FePS [P2/m]
functional: DFT (r2SCAN)
spin polarisation at Fermi level: -84 %

CuNiCoO4 [C2/m]
functional: r²SCAN+U
spin polarisation at Fermi level: -100 %

copper nickel iridium oxide CuNi2IrO6 [R3]
functional: r²SCAN+U
spin polarisation at Fermi level: -98 %

barium gallium antimonide Ba3GaSb [C2/m]
functional: r²SCAN+rVV10
spin polarisation at Fermi level: -68 %